rVV10 run on ZrS2 (zirconium disulfide) [No. 186] finished: unit cell volume (6 atoms) = 140.1 Å³
r²SCAN run on KRhF6 [No. 148] (remark: doubtful) finished: unit cell volume (hexagonal axes, 24 atoms) = 338.7 Å³